Calculated properties

Formula; Symmetry; Case; Theory; Remark; Result
Hf4VIr3; I4/mmm; -; r2SCAN; -; "400–700 nm absorption cross section per volume of a sphere in water in the small-particle limit 13 μm²/μm³; 700–1350 nm absorption cross section per volume of a sphere in water in the small-particle limit 5.1 μm²/μm³"
RbCaUBr6; P-31c; -; r2SCAN+U; -; "energy above the hull (EAH) 16 meV per atom; ρ 3.83 g/cm^3"
Y3AuC2; P63/mmc; -; r2SCAN; -; "plasma frequency 0.63 eV; rms Fermi velocity ⟨v_F²⟩^(1/2) 2.17 ×10⁵ m/s; bulk resistivity × electron mean free path 306 ×10⁻¹⁶ Ω m²; lowest Drude plasma frequency 0.37 eV; maximum plasma frequency 0.73 eV; best-axis ρλ 235 ×10⁻¹⁶ Ω m²"
BaNi3Cu2; P6/mmm; -; MACE-MPA-0 (machine-learned potential); -; lowest zone-center optical phonon frequency (negative if imaginary) 55.13 1/cm
BaCaSnBiO6; F-43m; at a pressure of 12 GPa; r2SCAN; -; average volume per atom 13.9 A^3/atom
LaZnPO; P4/nmm; La vacancy defect (Vac_La); HSE06; -; "transition level ε(0/-) measured from the VBM 0.02 eV; transition level ε(0/-) measured down from the CBM 1.42 eV; transition level ε(-/2-) measured from the VBM 0.07 eV; transition level ε(-/2-) measured down from the CBM 1.36 eV; transition level ε(2-/3-) measured from the VBM 0.16 eV; transition level ε(2-/3-) measured down from the CBM 1.27 eV"
Ba4Bi3CuO12; Im-3m; -; r2SCAN; -; "shortest Bi–O bond length 2.11 angstrom; shortest Cu–O bond length 2.14 angstrom; shortest Ba–O bond length 3.00 angstrom"
CaAu2Ga5; C2/m; -; r2SCAN; -; "CIE L* 86; CIELAB a* 0.00; b* value 0.00; C* 0.00"
V3MoSe8; Pm; -; r2SCAN+rVV10; -; "vanadium 3d occupation number per atom 3.8; occupied V 3d band center relative to the Fermi level -2.14 eV; molybdenum 4d occupation number per atom 5.2; occupied Mo 4d band center relative to the Fermi level -2.75 eV; selenium 4p occupation number per atom 4.3; occupied Se 4p band center relative to the Fermi level -3.10 eV"
β-W(111)/cubic ZrO2(111) contact; -; -; r2SCAN+rVV10 with HSE06 band edges; this method failed a lab check: a barrier's change between two metals on one substrate; "n-type Schottky barrier height 1.37 eV; p-type Schottky barrier height 3.63 eV"
MgPd6Au; P4/mmm; -; r2SCAN; -; calculated E_gap 0.00 eV
Sc3Ni4Si4; Immm; (121) surface plane, Ni termination above Si; r2SCAN; -; half the trace of the surface stress tensor (tensile positive) 0.4 N/m
CdHgZn2Te4; Cm; -; PET-OMat-S (machine-learned potential); -; "G_VRH 16.72 GPa; VRH Young's modulus 43.66 GPa; ν_H 0.305; longitudinal sound speed in the polycrystalline material 3.152 km s⁻¹; transverse sound velocity v_t of the polycrystalline aggregate 1.668 km s⁻¹; Debye temperature from elastic constants 173.2 K"
Sc2TeS2; Immm; -; r2SCAN+rVV10 and r2SCAN; -; "Fröhlich coupling constant α for electrons 0.949; polaron binding energy for electrons 38 meV; effective mass of the electron polaron 0.77 m0; α_h 0.681; E_b (hole polaron) 27 meV; polaron effective mass m_p* (holes) 0.34 m0"
LaPoF; P63/mmc; -; r2SCAN; -; "V_zz(F) -5.53 ×10²¹ V/m²; EFG asymmetry parameter η at the F site 0.00"
MnPdCuGa; F-43m; -; r2SCAN; -; formation energy -0.35 eV per atom
Ga5NP4; I-4; -; PBEsol; -; average volume per atom 18.0 A^3/atom
LiAgHgCl4; Imma; -; r2SCAN; -; r²SCAN energy gap without spin-orbit interaction 1.47 eV
LiAg2ZnCl6; P1; -; r2SCAN; -; density of states at the Fermi energy 0.31 per eV per atom
Co6BGe2; P-62m; -; r2SCAN; -; magnetic moment 0.81 μB per atom
LaTa2NbN6; P21/c; -; r2SCAN; -; average volume per atom 13.1 A^3/atom
CdGaBrCl4; C2/m; -; r2SCAN+rVV10; -; "V_zz(Br) -30.5 ×10²¹ V/m²; EFG asymmetry parameter η at the Br site 0.06; size of the Br NMR quadrupolar coupling C_Q 228 MHz; highest ν_NQR(Br) 114 MHz"
GaZr2(PO4)3; R-3c; electrons as charge carriers; r2SCAN + SOC; The electrons are so heavy that they may hop rather than move in bands, which the calculation assumes; "thermoelectric power (TEP) at room temperature with doping of 1e+18 per cubic centimetre -733 μV/K; thermoelectric power (TEP) at room temperature with doping of 1e+19 per cubic centimetre -534 μV/K; thermoelectric power (TEP) at room temperature with doping of 1e+20 per cubic centimetre -336 μV/K; thermoelectric power (TEP) at room temperature with doping of 1e+21 per cubic centimetre -136 μV/K"
LuCuO3; Pnma; (130) surface plane; r2SCAN+U; may be polar; surface energy 1.38 J/m^2
Ti2VO5; C2/c; -; r2SCAN+U; -; "elastic modulus c44 93.7 GPa; elastic modulus c55 85.7 GPa; elastic modulus c66 84.7 GPa; elastic modulus c15 23.3 GPa; elastic modulus c25 9.3 GPa; elastic modulus c35 -7.8 GPa"
CsTl3U2Te6; C2/m; -; r2SCAN+rVV10; -; "energy above the hull (EAH) 57 meV per atom; crystal binding energy relative to isolated atoms 3.68 eV per atom; ρ 7.23 g/cm^3; energy of formation including the spin-orbit interaction -0.747 eV per atom"
MnHg3Se4; P-43m; magnetic ordering: ferromagnetic; PBEsol; -; magnetic moment 0.62 μB per atom
Co3AgCu3; I4mm; -; PBEsol; -; magnetic moment 0.68 μB per atom
FeRh4ZnSnPb; I-4m2; -; BEEF-vdW; doubtful: it includes the strain energy of another functional's geometry; energy of mixing ΔE_mix (reference states: FeRh4ZnPb2 and FeRh4ZnSn2, both in space group P4/mmm) 1.952 meV per atom
HfPd2Pt; Cmcm; -; r2SCAN; -; "5d-projected local density of states at the Fermi level per eV per hafnium atom 0.21; 4d-projected local density of states at the Fermi level per eV per palladium atom 0.14; 5d-projected local density of states at the Fermi level per eV per platinum atom 0.12"
ZnIn2SnF6; R-3; -; r2SCAN; -; "shear modulus of elasticity 15.4 GPa; Young's modulus of elasticity 41.7 GPa; ν 0.35; ρ 5.47 g/cm^3; K 47.2 GPa; universal anisotropy index A^U 1.9"
Hg4SrAs2; R-3m; uniaxial strain ε = -2.4% along [11-20]; PET-OMAD-S (machine-learned potential); -; "strain-induced change in total energy -1.046 meV per atom; tension-positive uniaxial stress 0.538 GPa"